Calculated properties

r2SCAN+rVV10 with HSE06 band edges predicts that a PaOBr3 (001) (C2/m)/RbSmSe2 (10-11) (R-3m) heterostructure (remark: 4f levels left out) has a valence band step from RbSmSe2 to PaOBr3 of -1.71 eV and a conduction band step from RbSmSe2 to PaOBr3 of -1.42 eV.